- Zn2HfS4 (P-3m1, no. 164): r2SCAN+rVV10 ρ_calc 4.87 g/cm^3, E_compound − E_competing phases 121 meV per atom, cohesive energy (E_coh) 4.40 eV atom⁻¹
- ThMgNi2Bi2 (P-4m2): r2SCAN+rVV10 net magnetization 0.00 Bohr magnetons per atom
- RbLiFe2O4 (Pma2, no. 28): r2SCAN+U volume per atom 15.1 Å3/atom
- KOH·2H2O (Imma, no. 74): r2SCAN+rVV10 volume per atom 8.7 Å3/atom
- HgTe (mercury(II) telluride) (F-43m, no. 216), +4.5% shear strain between [110] and [001]: PBEsol ΔE vs. the undeformed cell 4.387 meV per atom, shear stress τ 0.931 GPa
- LiGeSbTe3 (R3m): HSE06 calculated direct gap E_g^dir 1.32 eV
- WOsSn (F-43m, no. 216): HSE06 calculated bandgap 0.29 eV
- LiScCoH5 (P4/nmm, no. 129), -3% biaxial strain in the (001) plane: PBE (remark: doubtful) lowest optical-branch frequency at the BZ center (negative for an imaginary mode) 170.7 cm^-1